## Ca3 Se2 Te1 [P-3m1]
PBEsol results
cell volume V (Z = 1): 163.4 Å³

## As1 O4 Sb1 [I41/a]
r2SCAN results
conventional cell volume: 291.3 Å³
number of atoms in the cell: 24
volume per atom: 12.14 Å³

## scandium indium gallium chloride (ScIn2GaCl6) [Fm-3m]
r²SCAN+rVV10 results
cell volume V: 1150 Å³
number of formula units Z: 4

## gold copper iodide (AuCuI2) [R3m]
PBEsol results
cell volume V (hexagonal axes): 356.4 Å³
number of formula units Z: 3
volume per atom: 29.70 Å³

## nickel chromium sulfide (Ni3Cr2S6) [P-31m]
r²SCAN+rVV10 results
volume of the unit cell: 166.5 Å³
number of formula units Z: 1

## intermetallic Sc3Cu2Zn [P4/mmm]
r2SCAN results
cell volume: 104.7 Å³
number of atoms in the cell: 6

## intermetallic TaRhNi4 [F-43m]
SevenNet-0 (machine-learned potential) results
cell volume: 293.7 Å³
number of atoms in the cell: 24

## strontium magnesium platinum germanide (SrMg2PtGe) [I4mm]
r2SCAN results
volume of the unit cell: 224.7 Å³
number of atoms in the cell: 10
volume per atom: 22.47 Å³